* monoclinic ordered Mg₀.₅Cd₀.₅S in C2/m, no. 12: r2SCAN meta-GGA cell volume (16 atoms) 304.8 Å³
* BaSrS2O8 in R-3: r2SCAN meta-GGA cell volume (hexagonal axes) 525.7 Å³, number of formula units Z 3